Computed values

1. lanthanum indium oxide La3In5O12 (space group Ia-3d, no. 230): r2SCAN meta-GGA net magnetization 0.0 μB per atom
2. Tl2AuSn3S8 (space group R3m): r2SCAN+rVV10 net magnetization 0.1 μB per atom
3. niobium chromium gallium carbide Nb2Cr4Ga3C3 (space group C2/c, no. 15): r2SCAN meta-GGA net magnetization 0.0 μB per atom
4. Co3CuNi2 (space group P3m1): DFT (PBEsol) net magnetization 1.0 μB per atom
5. intermetallic Nd6Zn5 (space group I4/mmm, no. 139): r2SCAN meta-GGA (remark: 4f moments left out; the magnetic order is undecided) net magnetization 0.1 μB per atom
6. rubidium copper manganese telluride RbCuMnTe2 (space group I-4m2, no. 119), ε_[001] = +2.4%, uniaxial: HSE06 hybrid DFT net magnetization 1.0 μB per atom
7. Co6BSi2 (space group P-62m): r2SCAN meta-GGA net magnetization 0.8 μB per atom
8. yttrium ruthenium oxide Y6RuO12 (space group R-3, no. 148): HSE06 hybrid DFT net magnetization 0.1 μB per atom